Computed values

Au3Bi3Te5Se (space group No. 8)
functional: r2SCAN
Poisson's ratio νH in the Hill approximation: 0.329
longitudinal wave velocity of the polycrystalline aggregate: 2.144 km/s
polycrystalline shear wave velocity: 1.083 km/s
elastic Debye temperature θD: 114.9 K

Sr2MgAu (space group No. 38)
functional: PBEsol
Poisson's ratio νH in the Hill approximation: 0.329
longitudinal wave velocity of the polycrystalline aggregate: 2.907 km/s
polycrystalline shear wave velocity: 1.466 km/s
elastic Debye temperature θD: 153.7 K